DFT results

[DFT-PBEsol] LuCe3Te2SeS (Pm, No. 6): volume of the conventional unit cell = 206.7 Å³, number of atoms in the cell = 8, volume per atom = 25.84 Å³
[optB88-vdW] In2AgLa (R3m, No. 160): cell volume (hexagonal axes, 12 atoms) = 306.0 Å³
[PET-OMat-S (machine-learned potential)] Al2InBN4 (Pm, No. 6): cell volume V = 85.35 Å³, number of formula units Z = 1, volume per atom = 10.67 Å³
[MACE-MPA-0+D3(BJ) (machine-learned potential)] TiZr2Ba3O9 (P-3m1, No. 164): volume of the conventional unit cell (Z = 1) = 215.4 Å³
[r2SCAN+rVV10] K2SbCl5 (P21/c, No. 14): unit cell volume (32 atoms) = 891.5 Å³
[hybrid DFT (HSE06)] HfAsN (P4/nmm, No. 129): volume of the conventional unit cell (6 atoms) = 99.28 Å³
[r2SCAN+rVV10] VSnYS5 (P21/m, No. 11): unit cell volume = 988.8 Å³, number of formula units Z = 6
[MEAM (force field)] Mn3Co (P63/mmc): volume of the unit cell (Z = 2) = 94.90 Å³
[MACE-MPA-0 (machine-learned potential)] NiTiSi2 (P4/mmm, No. 123): cell volume (4 atoms) = 50.14 Å³
[r2SCAN+rVV10] corundum-type Ga2O3: conventional cell volume (hexagonal axes, 30 atoms) = 287.4 Å³
[MACE-MPA-0 (machine-learned potential)] VTiO3 (R-3, No. 148) (remark: not the ground state): unit cell volume (hexagonal axes, 30 atoms) = 327.4 Å³
[DFT (r2SCAN)] SnMn (C2/m, No. 12): cell volume = 318.6 Å³, number of atoms in the cell = 16
[r2SCAN+rVV10] SnKCl3 (Pnma, No. 62): unit cell volume (Z = 4) = 550.6 Å³
[rVV10] BP (P-6m2): unit-cell volume (4 atoms) = 66.65 Å³
[r2SCAN+U] V3MgSi2O8 (C2/c, No. 15): unit cell volume (56 atoms) = 551.6 Å³, volume per atom = 9.850 Å³
[PET-OMat-S (machine-learned potential)] HfZrIr2Sb2 (P-42m): unit cell volume = 262.0 Å³, number of formula units Z = 2, volume per atom = 21.83 Å³
[hybrid DFT (HSE06)] SnCu3 (Immm, No. 71): volume of the conventional unit cell = 115.6 Å³, number of atoms in the cell = 8
[DFT-PBEsol] Hf2GeSiO8 (I-4m2, No. 119): unit cell volume = 266.4 Å³, number of formula units Z = 2, volume per atom = 11.10 Å³
[PET-OMat-S (machine-learned potential)] Fe2MnSi (P42/mmc, No. 131): cell volume = 172.6 Å³, number of formula units Z = 4
[optB86b-vdW] KPt2O3 (R-3m): volume of the unit cell (hexagonal axes) = 621.7 Å³, number of atoms in the cell = 36
[hybrid DFT (HSE06)] Hf3Au2 (I4/mmm): unit-cell volume = 202.7 Å³, number of atoms in the cell = 10, volume per atom = 20.27 Å³
[PBE+U] W2InCuO8 (P2, No. 3): cell volume (Z = 1) = 147.1 Å³
[DFT-PBEsol] CaLiCl3 (R3c, No. 161): cell volume V (hexagonal axes, Z = 6) = 677.5 Å³, volume per atom = 22.58 Å³
[GFN1-xTB (tight binding)] fcc Ti: unit cell volume (4 atoms) = 73.21 Å³